Computed values

compound; symmetry; theory; remark; result
In5Ge3; I4/mcm; DFT-r2SCAN; -; net moment per formula unit 0.00 μB
SrFe4Ge6; I-42m; DFT-r2SCAN; -; total magnetic moment per formula unit 0.00 μB
Zr-Co-Pd-Pt compound Zr₈Co₆PdPt; P2/m; TM; another spin order may be lower; net moment per formula unit 6.35 μB
cesium magnesium mercury fluoride (Cs₂MgHgF₆); Fm3̄m; DFT-HSE06; -; total magnetization 0.00 μB per formula unit
scandium zirconium nitride (Sc₃Zr₂N₄); C2/m; DFT-r2SCAN; -; total magnetic moment per formula unit 0.00 μB
dysprosium thallium selenide (DyTlSe₂); R3̄m; LDA+U; other calculations of this phase find no net moment; total magnetic moment 4.80 μB/formula unit
Li2AgAs; Pnma; r2SCAN+rVV10; -; net moment per formula unit 0.00 μB
CsNaLa₂Th₅Sb₈; P3m1; r2SCAN+rVV10; -; magnetic moment 0.00 μB per formula unit